DFT results

When Ba2Pd7Al12 in P-6 is calculated with r²SCAN, the width of the energy range where the principal components of Re ε differ in sign is 0.00 eV and the ⟨ε2^inter⟩ (800–2500 nm) is 36.
We ran r2SCAN with spin–orbit coupling on Bi3SbTe6 in R-3m (remark: The undoped crystal's own electrons and holes change the coefficient by 10 μV/K or more up to 10¹⁹ per cm³ at 300 K, up to 10²⁰ at 600 K and up to 10²⁰ at 900 K, and the second set's often at heavier doping and lower temperature too. Those values hang on the gap, and on giving electrons and holes the same relaxation time. r2SCAN usually makes a gap too narrow. HSE06 gives these bands a gap of 0.12 eV) and found that its intrinsic carrier concentration at 300 K is 1.8e+18 cm^-3, its intrinsic carrier concentration at 600 K is 1.6e+19 cm^-3 and its intrinsic carrier concentration at 900 K is 4.3e+19 cm^-3.
We ran r2SCAN+rVV10 with HSE06 band edges on the GeH/MoS2 vdW heterojunction (remark: this method failed a lab check: barrier for holes) and found that its VBO (bottom layer relative to the top layer) is -1.14 eV.
When Fr2HgPdCl6 in I4/mmm is calculated with r2SCAN+rVV10 shifted to the HSE06 gap, the n(E ⊥ c) at 589 nm is 2.17 and the RI at 589 nm (along c) is 2.51.